Formula & Symmetry & Functional & Valence band effective density of states N$_{v}$ at 300 K [per cm³] & Spacing between the uppermost valence band and the next one of like spin [eV] & Absolute energy difference between the majority- and minority-spin VBMs [eV] \\
\hline
VCr$_{2}$ZnO$_{6}$ & P1 & r2SCAN+U & 4.7e+20 & 0.51 & 1.60 \\